Computed values

1. 2H-SnS2 (space group P-3m1), -1.5% biaxial strain in the (0001) plane: PBE+D3 m<sub>h</sub>* (harmonic average over directions) 0.581 m₀, elastic strain energy 4.981 meV per atom, average in-plane stress (tensile positive) -2.332 GPa
2. BeZnS<sub>2</sub> (space group No. 156), uniaxially strained by +3% along [0001], zero transverse strain: DFT-r2SCAN m<sub>h</sub>* (harmonic average over directions) 0.559 m₀
3. CuAu-ordered Ga<sub>0.5</sub>Al<sub>0.5</sub>N (space group No. 115), +2.4% biaxial strain parallel to (001): LAK m<sub>h</sub>* (harmonic average over directions) 0.581 m₀, elastic strain energy 9.892 meV per atom, average in-plane stress (tensile positive) 6.390 GPa
4. Na<sub>2</sub>HgO<sub>2</sub> (space group No. 139), -4.5% biaxial strain parallel to (001): DFT-r2SCAN (remark: doubtful) m<sub>h</sub>* (harmonic average over directions) 1.879 m₀